First-principles data

1. BiBO3 [R-3c]: r²SCAN average partial charge on bismuth by Bader partitioning 2.08 e, average partial charge on boron by Bader partitioning 2.40 e, average partial charge on oxygen by Bader partitioning -1.50 e
2. ScTiV2O6 [R3]: r²SCAN+U shifted to the HSE06 gap calculated absorption edge offset above Eg 0.03 eV, photon energy at which the direct absorption coefficient reaches 10 μm⁻¹ 1.47 eV, direct contribution to the absorption coefficient at 589 nm 5.4 per μm, maximum theoretical PV efficiency for a 0.5-micrometer-thick absorber (direct absorption only) 31.2 %
3. monoclinic Na3SiSe4 [No. 14]: r²SCAN+rVV10 minimum Si–Se interatomic distance 2.23 Å, minimum Na–Se interatomic distance 2.82 Å
4. hexagonal Ta4GaC3 [No. 194], (0001) surface, terminated by Ta over C: r²SCAN workfunction 4.82 eV
5. tetragonal MgNi2O4 [No. 88]: GW (G0W0 from HSE06) abs(E_VBM↑ − E_VBM↓) 0.94 eV, quasiparticle renormalization factor Z at the VBM 0.73
6. tetragonal ordered CaMg0.5Zn0.5 [No. 123]: r²SCAN ρλ product along the least favorable axis 12.2 ×10⁻¹⁶ Ω m²
7. Cs3InBi2 [Ibam]: full matrix elements in PBEsol, on HSE06's bands hole mobility calculated with full matrix elements 10 cm2/V·s
8. orthorhombic Zr3NiO [No. 63], for T = 300 K: r²SCAN (remark: metallic, and in good metals electrons carry most of the heat; the lattice part leaves out scattering by electrons, so may be too high) electronic thermal conductivity κe at room temperature estimated using the Wiedemann-Franz law 11 W/(m K), κL along a 8.7 W/(m K), κph ∥ b 5.8 W/(m K), lattice thermal conductivity κl in the c direction 7.5 W/(m K)